Simulation summary

According to DFT-r2SCAN, orthorhombic Fe3B (Pnma) has a total magnetic moment of 7.18 μB per formula unit.
According to r2SCAN-L, MoNi7 (Fm-3m) has a total magnetic moment of 1.9 μB per formula unit.
At the DFT-PBEsol level, MgNi4Ga3 (R-3m) shows a total magnetic moment of 0.00 μB per formula unit.
At the DFT-r2SCAN level, Hf2Ni3Pd3 (P3m1) shows a total magnetic moment of 0.00 μB per formula unit.
According to DFT-r2SCAN, TiTaB (Cmcm) has a total magnetic moment of 0.00 μB per formula unit.
According to DFT-r2SCAN, Sr2VO4Cl (Pbcm) has a total magnetic moment of 0.00 μB per formula unit.
According to DFT-r2SCAN, Mn5Ir3 (P-4m2) has a total magnetic moment of 3.33 μB per formula unit.
According to DFT-r2SCAN, MnP-type iron arsenide (remark: not the ground state) has a total magnetic moment of 0.90 μB per formula unit.
According to DFT-PBEsol, BaSmPt4 (F-43m) (remark: other calculations of this phase find no net moment) has a total magnetic moment of 5.83 μB per formula unit.
According to r2SCAN0, mullite-type Bi2Fe4O9 (remark: in its own antiferromagnetic order) has a total magnetic moment of 0.00 μB per formula unit.
According to DFT-PBE, RbMnF4 (P21/c) has a total magnetic moment of 4.00 μB per formula unit.
According to DFT-r2SCAN, NiNbO2F2 (C2/c) (remark: another spin order may be lower) has a total magnetic moment of 1.00 μB per formula unit.
According to DFT-r2SCAN, Cu(NO3)2 (C2/c) has a total magnetic moment of 0.00 μB per formula unit.
According to DFT-r2SCAN, CaCTeO5 (Pbca) has a total magnetic moment of 0.00 μB per formula unit.
At the DFT-PBE level, Ti2ON (R-3m) shows a total magnetic moment of 0.00 μB per formula unit.
At the DFT-r2SCAN level, NbMo2O6 (P4_2/mnm) shows a total magnetic moment of 0.00 μB per formula unit.
According to PBE+U, Ag2NiGaF7 (Imma) has a total magnetic moment of 0.00 μB per formula unit.
At the DFT-PBEsol level, PbReF6 (R-3) (remark: another spin order may be lower) shows a total magnetic moment of 3.00 μB per formula unit.
According to DFT-r2SCAN, BaMn2Ge2O7 (Cmcm) has a total magnetic moment of 0.00 μB per formula unit.
At the r2SCAN+rVV10 level, Mn3Pb (Fm-3m) (remark: not the ground state) shows a total magnetic moment of 11.63 μB per formula unit.
According to DFT-r2SCAN, LaPtBN (P4/nmm) has a total magnetic moment of 0.00 μB per formula unit.
At the vdW-DF-cx level, Mn2Pt3Au3 (Pmmm) (remark: another spin order may be lower) shows a total magnetic moment of 9.16 μB per formula unit.
According to DFT-r2SCAN, MoPd16Si15 (Cm) (remark: the magnetic order is undecided) has a total magnetic moment of 0.00 μB per formula unit.
According to WC, Fe2CoNi (P4/mmm) has a total magnetic moment of 7.74 μB per formula unit.
According to DFT-r2SCAN, Ru2Co3 (Immm) (remark: another spin order may be lower) has a total magnetic moment of 6.27 μB per formula unit.
According to DFT-r2SCAN, Zr9SnTe17 (P3m1) has a total magnetic moment of 0.00 μB per formula unit.
At the r2SCAN+U+rVV10 level, LiTlMnBr6 (P312) shows a total magnetic moment of 0.00 μB per formula unit.
According to r2SCANh, ZnUO4 (zinc uranate) (P2_1/c) has a total magnetic moment of 0.00 μB per formula unit.
At the DFT-r2SCAN level, BiAlO3 (Cm) shows a total magnetic moment of 0.00 μB per formula unit.
At the DFT-r2SCAN level, Mn2Fe3Al4 (P-3m1) shows a total magnetic moment of 12.89 μB per formula unit.
At the DFT-r2SCAN level, WNb2Mo3Co7 (R3m) (remark: another spin order may be lower) shows a total magnetic moment of 11.29 μB per formula unit.
According to r2SCAN+rVV10, RuMoF6 (R-3) has a total magnetic moment of 2.0 μB per formula unit.